Task: estimate the band alignment in G0W0 (on r²SCAN's bands) result for HgBeO2(001) in P-1.
Answer: surface quasiparticle ionisation energy (IE) from G_0W_0 7.72 eV and G0W0 electron affinity of the most stable surface 5.06 eV